First-principles data

Compound, Symmetry, System, Theory, Remark, Result
tetragonal Si3Y, "I4/mmm, tetragonal", T/K = 300, r2SCAN meta-GGA, "metallic, and in good metals electrons carry most of the heat; the lattice part leaves out scattering by electrons, so may be too high", electronic thermal conductivity from the Wiedemann–Franz law at 300 K 19 W/(m K); lattice thermal conductivity 3.3 W/(m K); phonon thermal conductivity of the isotopically pure crystal 3.4 W/(m K); lattice thermal conductivity κL for 100 nm grains 2.5 W/(m K); lattice thermal diffusivity 1.6 mm²/s; isochoric volumetric heat capacity 2.12 MJ/(m³ K); heat-capacity-weighted anharmonic linewidth-to-frequency ratio in percent 2.2
rhombohedral Ni4Ti3Zn, "R-3m, rhombohedral", -, r2SCAN meta-GGA, "metallic, and in good metals electrons carry most of the heat", electronic thermal conductivity from the Wiedemann–Franz law at 300 K 7.2 W/(m K); ratio of bulk to shear moduli (K/G) 3.14; speed of sound (longitudinal) 5.84 km s⁻¹; transverse elastic wave velocity vt 2.76 km s⁻¹; Debye-averaged speed of sound 3.11 km s⁻¹; Debye temperature θD 394 K; minimum lattice thermal conductivity 1.1 W/(m K)